First-principles data

Formula, Space group, Functional, Result
ordered Zr₁.₅Ti₀.₅N, "Amm2, orthorhombic", DFT-HSE06, E_form -1.33 eV per atom
intermetallic TaIr₄Al₅, "P4/mmm, tetragonal", MACE-MPA-0 (machine-learned potential), Voigt–Reuss–Hill shear modulus 99.46 GPa; modulus of elasticity (Hill average) 261.8 GPa; elastic stiffness constant C11 387.6 GPa; elastic stiffness constant C12 170.0 GPa; elastic stiffness constant C13 195.2 GPa; elastic stiffness constant C33 266.8 GPa